DFT results

Formula & Space group & Case & Functional & Remark & Result \\
\hline
SnCo & Pnma & - & DFT-r2SCAN & - & elastic constant C$_{11}$ 166 GPa; elastic constant C$_{12}$ 93.2 GPa; elastic constant C$_{13}$ 110 GPa; elastic constant C$_{22}$ 133 GPa; elastic constant C$_{23}$ 60.3 GPa; elastic constant C$_{33}$ 123 GPa \\
NiHfSi & Pnma & double counting: fixed, bands: pbesol, kelvin: 600 & PBEsol+DMFT at 600 K with a fixed double counting, paramagnetic & - & DMFT bandgap E$_{g}$ in the PM phase 0.0 eV; ratio of the DMFT effective mass to the band mass 1.15; Sommerfeld parameter γ per f.u. in dynamical mean-field theory (DMFT) 1.2 mJ/(mol K²); largest dynamically screened local magnetic moment along a single axis in the paramagnetic phase (DMFT) 0.02 Bohr magnetons; largest unscreened (instantaneous) local moment along one axis within DMFT 1.02 Bohr magnetons \\
SrSn4Se5 & Immm & - & r²SCAN+rVV10 & - & avg. Bader charge (Sr) 1.48 e; avg. Bader charge (Sn) 0.92 e; avg. Bader charge (Se) -1.03 e \\
SrSmCuSe2S & Cmcm & - & DFT-HSE06 & 4f levels left out & computed direct gap E$_{g}$^dir 2.21 eV \\
AuPdFe & I4mm & - & DFT-r2SCAN & - & PDOS(E$_{F}$) of iron 3d orbitals per eV per atom of Fe 1.19; PDOS(E$_{F}$) of palladium 4d orbitals per eV per atom of Pd 0.32; PDOS(E$_{F}$) of gold 5d orbitals per eV per atom of Au 0.14 \\
Al in place of Si at the interface of C54-TiSi2(311) on Si(111) & - & 0.43×10¹⁴ per cm² & DFT-r2SCAN & an idealized interface; this method failed its lab check & ΔΦ$_{Bn}$ (doped − undoped) 0.04 eV \\
melt-quenched amorphous O$_{0.5714}$In$_{0.1429}$Ga$_{0.1429}$Zn$_{0.1429}$ & - & vacancy on the O site & DFT-HSE06 & this method failed its lab check; a learned potential made the glass; often metastable & standard deviation of the (+2/0) charge transition level above the VBM across sites 0.26 eV \\
tetradymite (Bi2Te2S) & R-3m & interstitial S & r²SCAN+rVV10 with HSE06 band edges & further charges may be stable & transition level ε(0/+2) measured from the VBM 0.11 eV; transition level ε(0/+2) measured down from the CBM 0.67 eV \\
In$_{2}$C$_{3}$N$_{6}$ & C2/m & - & DFT-r2SCAN & doubtful & hole effective mass m$_{h}$* harmonically averaged over directions 2.547 m₀ \\
La$_{3}$N$_{2}$S & P-3m1 & - & DFT-r2SCAN & - & average DOS within approximately ±0.2 eV of the Fermi level 0.242 states/eV per atom; free-carrier plasma energy averaged over all directions 3.288 eV; basal-plane Drude plasma energy ħω_p 3.880 eV; intraband plasma energy for polarisation parallel to the c axis 1.524 eV; ρ$_{0λ}$ averaged over transport directions 28.48 10⁻¹⁶ Ω m²; ρ$_{0λ}$ within the basal plane 20.61 10⁻¹⁶ Ω m² \\
Co$_{3}$AsO$_{6}$ & R3 & - & r²SCAN+U & - & largest site-resolved magnetic moment 2.56 Bohr magnetons; saturation magnetisation μ_0M_s 0.00 T; energy by which FM order is favored over the best competing order -6 meV per magnetic atom \\
BiIr₂Ti₂As & Pm, monoclinic & oxygen incorporated on the arsenic sublattice, 1b site (0.12, 0.5, 0.88), under growth conditions most favorable to the defect & r²SCAN with HSE06 band edges & further charges may be stable & formation energy (E$_{F}$ = E$_{g}$/2) 5.45 eV \\
ordered MgTe$_{0.25}$Se$_{0.5}$S$_{0.25}$ & P-4m2 & (100) surface plane, terminated by Mg$_{2}$TeS over Mg$_{2}$Se$_{2}$ and, on the other side, terminated by Mg$_{2}$Se$_{2}$ over Mg$_{2}$TeS & r²SCAN+rVV10 & - & surface energy averaged over both terminations 0.58 J m⁻²; E − E$_{VBM}$ of occupied surface states 0.22 eV; average of the principal surface stresses (mean of both faces, tension positive) 0.1 N/m \\
zinc-blende SiGe & F-43m & As on Si's site next to a vacancy of Ge, an ordered alloy & DFT-r2SCAN & As_Si–v_Ge(-2) can rearrange into a lower defect; As_Si–v_Ge(-3) can rearrange into a lower defect; at or just beyond a band edge in HSE06 & transition level ε(-3/-2) measured from the VBM 1.00 eV \\
P3221 SiO2(01-11) on I4/mmm Ca4Sb2O(001) & - & - & r²SCAN+rVV10 with HSE06 band edges & - & valence band offset ΔE$_{v}$ (positive if lower in Ca$_{4}$Sb$_{2}$O) -4.96 eV; conduction band offset ΔE$_{c}$ (positive if lower in Ca$_{4}$Sb$_{2}$O) 1.54 eV \\
Al$_{4}$Ni$_{3}$Co & P4/mmm & - & DFT-r2SCAN & - & normalized volume derivative of the magnetic moment, (V/M)(dM/dV) 3.39; bulk modulus under hydrostatic loading 176 GPa \\
BaMgRu2O8 & P-3 & - & DFT-r2SCAN & - & formation energy per atom -1.7 eV atom⁻¹ \\
Al2VCl8 & C2/c & - & r²SCAN+U+rVV10 & - & formation energy per atom -1.7 eV atom⁻¹ \\
InRh$_{2}$Ta$_{2}$Sb & I-42d & holes & HSE06+SOC & - & thermopower at 900 K for a doping level of 1e+18 cm⁻³ 687 μV/K; thermopower at 900 K for a doping level of 1e+19 cm⁻³ 507 μV/K; thermopower at 900 K for a doping level of 1e+20 cm⁻³ 315 μV/K; thermopower at 900 K for a doping level of 1e+21 cm⁻³ 155 μV/K \\
Ti$_{16}$PtPb$_{7}$O$_{40}$ & Amm2 & - & r²SCANh & with spin-orbit coupling & decomposition energy (negative if stable) 63 meV per atom \\
Mo$_{3}$Bi$_{10}$O$_{24}$ & C2 & Bi self-interstitial, growth conditions most conducive to defect formation & r²SCAN with HSE06 band edges & further charges may be stable & ΔE$_{f}$(q = -1) with the Fermi energy at the VBM 6.20 eV; ΔE$_{f}$(q = -2) with the Fermi energy at the VBM 9.35 eV; ΔE$_{f}$(q = -3) with the Fermi energy at the VBM 12.38 eV \\
columbite-type iron(II) tantalate & - & - & r²SCAN+U & - & energy separation between the spin-up and spin-down valence band maxima 1.26 eV; opposite-spin conduction band edge above the CBM 0.20 eV \\
Pt$_{2}$MoSi$_{3}$ & Pmc2$_{1}$ & substitutional Cu on the Pt site (10-fold site), on 1 of 8 sublattice sites & DFT-r2SCAN & - & substitution energy 1.6 eV \\
ordered GaTe$_{0.25}$Se$_{0.25}$S$_{0.5}$ & P3m1 & m/n superlattice, m = 3, n = 3 & MN12-SX & - & computed band gap 1.0 eV \\
melt-quenched amorphous B$_{38}$C$_{62}$ (ρ = 3.042 g/cm³) & - & - & r²SCAN+rVV10 & a learned potential made the glass; the glass is under strong stress; this method failed its lab check; its conductivities tend to be low & harmonic Allen-Feldman heat conductivity at 300 K 2.09 W/(m K); heat diffusivity at 300 K 0.851 mm²/s \\
SnHf$_{2}$Se$_{6}$ & P-31m & sheet, 2 ML & r²SCAN+D3(BJ) & - & VBM depth below vacuum 6.1 eV \\
clinopyroxene ZnSiO3 & C2/c & Cl on O's site, site 8f at 0.12 0.26 0.13 & r²SCAN with HSE06 band edges & - & zero-phonon line energy E$_{ZPL}$ for capture of a hole by the defect with charge 0 4.80 eV; relaxation energy for hole capture in charge state 0 1.34 eV; average phonon energy ⟨ħω⟩ for hole trapping at a defect of charge 0 55 meV; Huang–Rhys factor S (lower bound, hole capture, q = 0) 24.3; classical NMP hole-capture barrier (initial charge state 0) 2.25 eV; emission peak energy for radiative hole capture in charge state 0 3.47 eV \\
Pb$_{2}$Au$_{2}$ScCa & P-3m1 & - & r²SCAN+rVV10 & - & computed band gap 0.0 eV \\
AsP$_{3}$O$_{9}$ & Cc & - & DFT-r2SCAN & - & elastic constant C$_{44}$ 19.9 GPa; elastic constant C$_{55}$ 22.9 GPa; elastic constant C$_{66}$ 43.5 GPa; elastic constant C$_{15}$ -16.6 GPa; elastic constant C$_{25}$ 1.6 GPa; elastic constant C$_{35}$ -6.2 GPa \\
MgPd2Au & P4/mmm & - & DFT-r2SCAN & - & free-carrier plasma energy without interband screening 6.10 eV; minimum unscreened plasma energy over polarizations 5.82 eV; negative of the ratio of the real to the imaginary part of the permittivity at 633 nm 0.18; opaque-surface solar absorptance α$_{sol}$ 38 %; daylight transmission at 10 nm thickness 23 %; width of the energy range where the principal components of Re ε differ in sign 0.00 eV \\
diamond (carbon) & - & interstitial H neighboring S at a substitutional site & DFT-r2SCAN & - & binding energy ($\mathrm{S_{C}}^{+1}$ + $\mathrm{H_{i}}^{0}$ ⇌ ($\mathrm{S_{C}}$-$\mathrm{H_{i}}$)$^{+1}$, positive if bound) 2.86 eV; binding energy ($\mathrm{S_{C}}^{0}$ + $\mathrm{H_{i}}^{0}$ ⇌ ($\mathrm{S_{C}}$-$\mathrm{H_{i}}$)$^{0}$, positive if bound) 2.75 eV; binding energy ($\mathrm{S_{C}}^{0}$ + $\mathrm{H_{i}}^{-1}$ ⇌ ($\mathrm{S_{C}}$-$\mathrm{H_{i}}$)$^{-1}$, positive if bound) 1.56 eV \\
Hf$_{8}$C$_{4}$ON$_{3}$ & R-3m & - & DFT-r2SCAN & - & number of 2p electrons per nitrogen atom in filled states 4.2; N 2p-band center vs. E$_{F}$ (occupied states) -5.26 eV \\